DFT results

r2SCAN meta-GGA run on Zr6FeZn5 (Immm) finished: 4d-projected electron count per Zr site in the occupied bands = 3.4, mean energy of the filled zirconium 4d states measured from the Fermi level = -1.76 eV, 3d-projected electron count per Fe site in the occupied bands = 6.8, mean energy of the filled iron 3d states measured from the Fermi level = -1.81 eV, 3d-projected electron count per Zn site in the occupied bands = 9.9, mean energy of the filled zinc 3d states measured from the Fermi level = -7.27 eV
r2SCAN meta-GGA run on Ta2GaN (P6_3/mmc) finished: 5d-projected electron count per Ta site in the occupied bands = 3.7, mean energy of the filled tantalum 5d states measured from the Fermi level = -3.53 eV, 4s-projected electron count per Ga site in the occupied bands = 1.1, mean energy of the filled gallium 4s states measured from the Fermi level = -7.30 eV, 4p-projected electron count per Ga site in the occupied bands = 2.2, mean energy of the filled gallium 4p states measured from the Fermi level = -4.20 eV
r2SCAN+rVV10 run on La3AlS6 (Cmc21) finished: 5d-projected electron count per La site in the occupied bands = 1.7, 4f-projected electron count per La site in the occupied bands = 0.2, occupied La 4f band centre relative to the VBM = -1.20 eV, 3p-projected electron count per Al site in the occupied bands = 1.6, 3p-projected electron count per S site in the occupied bands = 4.7, occupied S 3p band centre relative to the VBM = -1.78 eV
r2SCAN meta-GGA run on Ba5V2O4S8 (Cmce) finished: 5p-projected electron count per Ba site in the occupied bands = 6.0, occupied Ba 5p band centre relative to the VBM = -12.35 eV, 3d-projected electron count per V site in the occupied bands = 3.2, occupied V 3d band centre relative to the VBM = -4.25 eV, 2p-projected electron count per O site in the occupied bands = 4.8, occupied O 2p band centre relative to the VBM = -4.17 eV
r2SCAN meta-GGA run on Sr2Ag(PO4)2 (C2/m) finished: 4d-projected electron count per Ag site in the occupied bands = 9.4, occupied Ag 4d band centre relative to the VBM = -3.31 eV, 3p-projected electron count per P site in the occupied bands = 1.0, occupied P 3p band centre relative to the VBM = -5.48 eV, 2p-projected electron count per O site in the occupied bands = 5.1, occupied O 2p band centre relative to the VBM = -3.31 eV
r2SCAN meta-GGA run on Hf2ZrPd2Cu2As4 (Pm) finished: 3d-projected electron count per Cu site in the occupied bands = 9.7, mean energy of the filled copper 3d states measured from the Fermi level = -3.87 eV, 4s-projected electron count per As site in the occupied bands = 1.5, mean energy of the filled arsenic 4s states measured from the Fermi level = -12.24 eV, 4p-projected electron count per As site in the occupied bands = 3.8, mean energy of the filled arsenic 4p states measured from the Fermi level = -4.33 eV
r2SCAN meta-GGA run on BaNi2Ge2 (Pnma) finished: 5p-projected electron count per Ba site in the occupied bands = 6.0, mean energy of the filled barium 5p states measured from the Fermi level = -13.84 eV, 3d-projected electron count per Ni site in the occupied bands = 8.9, mean energy of the filled nickel 3d states measured from the Fermi level = -2.16 eV, 4s-projected electron count per Ge site in the occupied bands = 1.6, mean energy of the filled germanium 4s states measured from the Fermi level = -8.82 eV
r2SCAN+U run on Fr2VOF4·H2O (C2/c) finished: 3d-projected electron count per V site in the occupied bands = 2.9, occupied V 3d band centre relative to the VBM = -3.35 eV, 2p-projected electron count per O site in the occupied bands = 4.9, occupied O 2p band centre relative to the VBM = -4.07 eV, 1s-projected electron count per H site in the occupied bands = 0.3, occupied H 1s band centre relative to the VBM = -8.64 eV
r2SCAN meta-GGA run on Y5Rh4Ge10 (P4/mbm) finished: 4d-projected electron count per Y site in the occupied bands = 2.1, mean energy of the filled yttrium 4d states measured from the Fermi level = -2.74 eV, 4d-projected electron count per Rh site in the occupied bands = 8.4, mean energy of the filled rhodium 4d states measured from the Fermi level = -3.03 eV, 4s-projected electron count per Ge site in the occupied bands = 1.4, mean energy of the filled germanium 4s states measured from the Fermi level = -8.81 eV
r2SCAN+U+rVV10 run on Cs2NaCrCl6 (Fm-3m) finished: 5p-projected electron count per Cs site in the occupied bands = 6.0, occupied Cs 5p band centre relative to the VBM = -5.73 eV, 3d-projected electron count per Cr site in the occupied bands = 4.4, occupied Cr 3d band centre relative to the VBM = -1.85 eV, 3p-projected electron count per Cl site in the occupied bands = 5.6, occupied Cl 3p band centre relative to the VBM = -1.33 eV
r2SCAN meta-GGA run on HfZr3O8 (P-1) finished: 5d-projected electron count per Hf site in the occupied bands = 1.6, occupied Hf 5d band centre relative to the VBM = -3.33 eV, 4d-projected electron count per Zr site in the occupied bands = 1.7, occupied Zr 4d band centre relative to the VBM = -3.29 eV, 2p-projected electron count per O site in the occupied bands = 4.9, occupied O 2p band centre relative to the VBM = -2.30 eV
r2SCAN meta-GGA run on SrLaO2Br (Cmcm) finished: 5d-projected electron count per La site in the occupied bands = 1.3, occupied La 5d band centre relative to the VBM = -1.63 eV, 4f-projected electron count per La site in the occupied bands = 0.2, occupied La 4f band centre relative to the VBM = -0.80 eV, 2p-projected electron count per O site in the occupied bands = 4.9, occupied O 2p band centre relative to the VBM = -1.01 eV
r2SCAN meta-GGA run on SrTiSiO5 (C2/c) finished: 3d-projected electron count per Ti site in the occupied bands = 1.9, occupied Ti 3d band centre relative to the VBM = -2.99 eV, 3p-projected electron count per Si site in the occupied bands = 0.9, occupied Si 3p band centre relative to the VBM = -3.93 eV, 2p-projected electron count per O site in the occupied bands = 5.1, occupied O 2p band centre relative to the VBM = -2.20 eV
r2SCAN+U run on KNiGa2(PO4)3·2H2O (C2/c) finished: 4p-projected electron count per Ga site in the occupied bands = 0.8, occupied Ga 4p band centre relative to the VBM = -5.33 eV, 1s-projected electron count per H site in the occupied bands = 0.4, occupied H 1s band centre relative to the VBM = -7.03 eV, 3p-projected electron count per P site in the occupied bands = 1.1, occupied P 3p band centre relative to the VBM = -5.23 eV
r2SCAN meta-GGA run on Bi6Ti3MoO18 (P1) finished: 4d-projected electron count per Mo site in the occupied bands = 3.3, occupied Mo 4d band centre relative to the VBM = -4.71 eV, 2p-projected electron count per O site in the occupied bands = 4.9, occupied O 2p band centre relative to the VBM = -2.51 eV
r2SCAN meta-GGA run on ZrNb2Pd9 (I4/mmm) finished: 4d-projected electron count per Zr site in the occupied bands = 2.8, mean energy of the filled zirconium 4d states measured from the Fermi level = -2.95 eV, 4d-projected electron count per Nb site in the occupied bands = 4.0, mean energy of the filled niobium 4d states measured from the Fermi level = -3.04 eV, 4d-projected electron count per Pd site in the occupied bands = 9.2, mean energy of the filled palladium 4d states measured from the Fermi level = -3.37 eV